{"compound": "orthorhombic NiMg14CaO16", "space_group": "Pmmm, No. 47", "method": "r2SCAN+U", "cell volume V [Å³]": 307.5, "number of formula units Z": 1}
{"compound": "Ru3CuAl4", "space_group": "Pmmm", "method": "MACE-MPA-0 (machine-learned potential)", "conventional cell volume [Å³]": 107.8, "number of atoms in the cell": 8, "volume per atom [Å³]": 13.47}
{"compound": "monoclinic IrNdGe3H", "space_group": "Cm, No. 8", "method": "r2SCAN", "cell volume V (12 atoms) [Å³]": 206.4, "volume per atom [Å³]": 17.20}
{"compound": "hexagonal Ga5NiLu3", "space_group": "P-62m, No. 189", "method": "r2SCAN", "unit cell volume (Z = 1) [Å³]": 161.5}
{"compound": "Mn4Co3Ni", "space_group": "P4/mmm", "method": "r2SCAN", "volume of the unit cell [Å³]": 93.65, "number of atoms in the cell": 8}
{"compound": "tetragonal PbZn2Te4", "space_group": "I-42m, No. 121", "method": "r2SCAN", "conventional cell volume [Å³]": 456.9, "number of formula units Z": 2, "volume per atom [Å³]": 32.63}
{"compound": "hexagonal GaCuP", "space_group": "P6_3/mmc, No. 194", "method": "r2SCAN+rVV10", "volume of the unit cell [Å³]": 180.7, "number of atoms in the cell": 12}
{"compound": "rock-salt lanthanum nitride", "space_group": "Fm-3m, No. 225", "method": "WC", "unit-cell volume [Å³]": 145.5, "number of atoms in the cell": 8, "volume per atom [Å³]": 18.19}
{"compound": "monoclinic GaAl2Zn6V3", "space_group": "C2/m, No. 12", "method": "HISS", "cell volume (Z = 2) [Å³]": 329.1}
{"compound": "monoclinic GaIn2PAs2", "space_group": "Cm, No. 8", "method": "LDA", "conventional cell volume [Å³]": 297.5, "number of atoms in the cell": 12, "volume per atom [Å³]": 24.80}
{"compound": "cubic PdScAs", "space_group": "F-43m, No. 216", "method": "r2SCAN+rVV10", "cell volume (12 atoms) [Å³]": 224.2}
{"compound": "monoclinic Cr2K5RbO7", "space_group": "Pc, No. 7", "method": "PBE+U", "cell volume [Å³]": 590.4, "number of formula units Z": 2}
{"compound": "tetragonal AlLaPbO4", "space_group": "I4mm, No. 107", "method": "r2SCAN+rVV10", "cell volume [Å³]": 178.4, "number of formula units Z": 2, "volume per atom [Å³]": 12.74}
{"compound": "hexagonal TiHfP", "space_group": "P-62m, No. 189", "method": "WC", "volume of the unit cell [Å³]": 141.9, "number of atoms in the cell": 9}
{"compound": "Chevrel phase Mo6CaS8", "method": "r2SCAN", "unit cell volume (hexagonal axes) [Å³]": 841.5, "number of atoms in the cell": 45}
{"compound": "trigonal AgCuAu", "space_group": "P3m1, No. 156", "method": "r2SCAN", "unit cell volume [Å³]": 46.94, "number of atoms in the cell": 3}
{"compound": "FrPbI3", "space_group": "Pnma", "method": "r2SCAN+rVV10", "cell volume V (20 atoms) [Å³]": 909.6}
{"compound": "Hf2SnSSe5", "space_group": "Cm", "method": "rVV10", "unit-cell volume [Å³]": 465.9, "number of atoms in the cell": 18}
{"compound": "cubic SnAuGd", "space_group": "F-43m, No. 216", "method": "PBEsol", "cell volume V [Å³]": 298.6, "number of formula units Z": 4, "volume per atom [Å³]": 24.88}
{"compound": "Be3SeS2", "space_group": "C2/m", "method": "PET-OMat-S+D3(BJ) (machine-learned potential)", "volume of the conventional unit cell [Å³]": 385.5, "number of atoms in the cell": 24, "volume per atom [Å³]": 16.06}
{"compound": "tetragonal Pb2FeTaO6 (lead iron tantalate)", "space_group": "I4/m, No. 87", "method": "PBEsol", "remark": "not the ground state", "conventional cell volume (Z = 2) [Å³]": 252.6}
{"compound": "monoclinic Cu2Na3SbO6", "space_group": "C2/m, No. 12", "method": "r2SCAN", "cell volume V [Å³]": 270.2, "number of formula units Z": 2}
{"compound": "orthorhombic AgCsO2", "space_group": "Pmmm, No. 47", "method": "r2SCAN", "cell volume (Z = 1) [Å³]": 78.71}
{"compound": "tetragonal Ti2ZrN3", "space_group": "I4/mmm, No. 139", "method": "PET-OMAD-S (machine-learned potential)", "cell volume V (12 atoms) [Å³]": 123.0, "volume per atom [Å³]": 10.25}